Calculated properties

Task: estimate the HSE06+D3 result for rock-salt LaS (remark: the same as its TO mode, since it is a metal in this method).
Answer: longitudinal optical phonon frequency at the Γ point 286 1/cm